When Cs3Cu3P2 (space group R-3m, No. 166) (temperature: 300) is calculated with Boltzmann equation in PET-MAD, on a structure that the potential relaxed and DFT didn't, the mean lattice thermal conductivity at 300 K by the Boltzmann equation in a learned potential is 1.11 W/(m K), the lattice thermal conductivity in its best direction at 300 K by the Boltzmann equation in a learned potential is 1.13 W/(m K), the lattice thermal conductivity in its worst direction at 300 K by the Boltzmann equation in a learned potential is 1.07 W/(m K), the ratio of the best direction's lattice thermal conductivity to the worst's at 300 K by the Boltzmann equation in a learned potential is 1.06, the mean lattice thermal conductivity with one isotope of each element at 300 K by the Boltzmann equation in a learned potential is 1.11 W/(m K) and the mean width of the phonons, as a share of their frequency, at 300 K by the Boltzmann equation in a learned potential is 3.1 %. We ran PBE+D3(BJ) on an atomically thin sheet of Pt3Se4Te2 (space group P3m1, No. 156) (2 layers thick) and found that its cleavage energy is 0.81 J/m2. We ran a test of r²SCAN+U+rVV10's magnetic order (no splitting calculated) on Mn2OCl2 (space group I-4m2) and found that its mean altermagnetic splitting in HSE06 is 0.000 eV. When zinc-blende AlP (space group F-43m, No. 216) (uniaxial strain ∥ [001]: +1.6%) is calculated with HSE06@PBE, the theoretical band gap is 2.23 eV. Measurements on unstrained AlP (F-43m) find a band gap of 2.45 eV (300 K, indirect). We ran PBE+D3(BJ) on an atomically thin sheet of NbWReS6 (space group Cm, No. 8) (1-layer) and found that its cleavage energy is 0.54 J/m2. When GaMoO4 (space group C2/m, No. 12) is calculated with r²SCAN+rVV10, the lowest optical vibration at Γ is 107 cm⁻¹, the highest vibration at Γ, with the longitudinal shift is 854 cm⁻¹ and the mean frequency of the polar vibrations is 160 cm⁻¹. When NiHgF3 (space group Pm-3m, No. 221) is calculated with HSE06, the largest spin moment on one atom is 1.820 μB. We ran r2SCAN on CaCu4Ga (space group P-6m2, No. 187) and found that its theoretical band gap is 0.00 eV. We ran r²SCAN+rVV10 on SrMgPF (space group P4/nmm, No. 129) and found that its magnetic moment is 0.00 μB/atom. We ran r²SCAN+D4 on (N2O4)(Cl2) (space group P21/c) and found that its theoretical band gap is 2.28 eV. We ran PBEsol on SrNi2As2 (space group I4/mmm, No. 139) and found that its density is 6.88 g/cm³ and its states at Fermi level is 0.51 per eV per atom. When 4H-Ag (space group P63/mmc, No. 194) is calculated with r2SCAN, the magnetic moment is 0.00 μB/atom. When 3R-AgCrO2 (start: r²SCAN) is calculated with G0W0@r²SCAN, the band gap by G0W0 from r2SCAN is 2.38 eV, the least direct gap within one spin by G0W0 from r2SCAN is 2.54 eV, the splitting of the conduction edge between the spins by G0W0 from r2SCAN is 0.00 eV and the splitting of the valence edge between the spins by G0W0 from r2SCAN is 0.00 eV. In the lab, AgCrO2 (R-3m) shows a band gap of 1.68 eV. We ran r²SCAN+rVV10 on nevskite (BiSe) (space group P-3m1) and found that its density is 7.96 g/cm³, its energy above competing phases is 5 meV/atom, its cohesive energy is 2.98 eV/atom and its states at Fermi level is 0.06 per eV per atom. Measurements on it find a density of 7.98 g/cm³. When TlCrS2 (space group R-3m) is calculated with HSE06, the formation energy is -0.80 eV/atom. When RbCr5Te2Se6 (space group C2/m, No. 12) is calculated with r2SCAN, the volume is 23.8 Å³/atom. We ran an independent-particle absorption spectrum (r²SCAN, shifted to HSE06's gap) on AgMoO2(AsO4) (space group Pna21, No. 33) and found that its birefringence at 589 nm is 0.232, its refractive index at 589 nm is 2.17 and its theoretical height of the onset of absorption above the band gap is 0.14 eV. When Li2CaC (space group Fm-3m) is calculated with r2SCAN, the formation energy is 0.47 eV/atom. When AlB2-type VB2 (space group P6/mmm, No. 191) (uniaxial strain ∥ [11-20]: +0.75%) is calculated with PET-OMAD-S (machine-learned potential), the lowest optical phonon at the zone centre (negative if imaginary) is 458.3 cm⁻¹. When V2MoCl7 (space group Cc) is calculated with r²SCAN+U+rVV10, the volume is 22.1 Å³/atom. We ran PBE on β-LiAl (space group Fd-3m) (-2% biaxial strain in the (001) plane) and found that its theoretical band gap is 0.00 eV. Experimentally, unstrained LiAl (NaTl type, Fd-3m) has a band gap of 0 eV (metallic, no gap). We ran r2SCAN on ZrGeO4 (space group I41/a) and found that its theoretical least direct gap is 4.73 eV. When SrTeS2 (space group P-421m, No. 113) (start: r²SCAN) is calculated with G0W0@r²SCAN, the least direct gap by G0W0 from r2SCAN is 2.34 eV and the excess of the least direct gap over the band gap by G0W0 from r2SCAN is 0.09 eV. When LiNi5CoO8 (space group P-1, No. 2) is calculated with r2SCAN, the density is 5.85 g/cm³, the energy above competing phases is 59 meV/atom, the cohesive energy is 4.74 eV/atom and the states at Fermi level is 0.18 per eV per atom. We ran PBEsol on MgTi2CdC (space group P3m1, No. 156) and found that its formation energy is -0.49 eV/atom. When zinc-doped GaP with a dopant concentration of 10^17.2 cm⁻³, annealed at 500 °C after growth at 700 °C, an anion share of 0.2 and a hydrogen partial pressure of 10^−2 bar is calculated with VASP (PBEsol with hybrid band edges), the log10 of the holes per cm³ is 17.16, the acceptor level is 0.0451 eV, the log10 of the solubility per cm³ is 18.41 and the supersaturation is -0.437 eV. We ran PBE on Ba2Ca2Al3Si3 (space group Amm2) and found that its density is 3.19 g/cm³, its energy above competing phases is 50 meV/atom, its cohesive energy is 3.52 eV/atom and its states at Fermi level is 0.47 per eV per atom. We ran HSE06 on cristobalite-type BAsO4 (+1.5% biaxial (001) strain at constant perpendicular cell length) and found that its theoretical smallest direct gap is 7.136 eV. When MgZnSSe (space group Pmm2, No. 25) is calculated with PW91, the theoretical band gap is 2.01 eV. We ran r2SCAN on Ra2YInO5 (space group P21/m, No. 11) and found that its magnetic moment is 0.00 μB/atom. When CoMn2MoO6 (space group R3, No. 146) is calculated with r²SCAN+U, the magnetic moment is 0.70 μB/atom. We ran PBEsol on YSc2AlN4 (space group I-4m2, No. 119) (+1.5% biaxial (001) strain at constant perpendicular cell length) and found that its theoretical band gap is 0.32 eV.